How well do first-principles methods describe diamond-cubic Ge?

Heat capacity at 300 K: calculated: GGA-PBE 23.39 J/(K mol Ge); PET-OMAD-S (machine-learned potential) 23.24 J/(K mol Ge); LDA 23.14 J/(K mol Ge); r²SCAN 23.1 J/(K mol Ge); GGA-PBEsol 23.24 J/(K mol Ge) | experiment: 23.222 J/(mol K) (heat capacity, diamond); 23.2 J/(mol K) (heat capacity, historical 1886 measurement); 22.5 J/(mol K) (heat capacity, diamond, 273 to 373 K); 22.2 J/(mol K) (heat capacity, diamond cubic, 293 K)
Debye temperature: calculated: PBE+D3 339.2 K; r²SCAN 373.8 K; GGA-PBE 337.4 K; PET-OMAD-S (machine-learned potential) 318 K; LDA 369.5 K; HSE 378 K; CHGNet 0.3.0 (machine-learned potential) 103.3 K; HSE06+D3 384 K; PBEsol+D3(BJ) 355.8 K; PBE0 380 K; GGA-PBEsol 349.3 K; vdW-DF-cx 332.7 K; r2SCAN+D3 375 K; revTPSS 351 K | experiment: 360 K (approximate value); 373 K (calorimetric); 374 K (diamond, 300 K); 370 K (diamond, 0 K)
Transverse speed of sound: calculated: vdW-DF3-opt2 3 km/s; LAK 3.256 km/s; SCAN 3.2 km/s; GGA-PBE 2.959 km/s; PBE+D3 2.974 km/s; GFN1-xTB (tight binding) 2.587 km/s; PET-MAD-S 1.6 (machine-learned potential) 2.617 km/s; rVV10 2.841 km/s; r²SCAN 3.23 km/s; LDA 3.144 km/s; SevenNet-l3i5 (machine-learned potential) 2.297 km/s; PBEsol+D3(BJ) 3.036 km/s; PBE+D3(BJ) 2.972 km/s; GGA-PBEsol 3.012 km/s | experiment: 3.1 km/s (293 K); 3.207 km/s (cubic, 0 K); 3.2 km/s (cubic); 3.26 km/s